First-principles data

r²SCAN+U with independent particles and r²SCAN+U's gap, at long wavelengths predicts that Cu5O10P2 (P-1) has a long-wave birefringence by independent particles of 0.161 and a long-wave refractive index by independent particles of 2.03.
r²SCAN+rVV10 with independent particles and HSE06's gap, at long wavelengths gives Rb2Te2 (rubidium telluride) (Pbam) a long-wave birefringence by independent particles of 0.651 and a long-wave refractive index by independent particles of 2.37.